Computed values

V4SiC2As (P-6m2)
functional: r2SCAN
g(E_F): 0.63 per eV per atom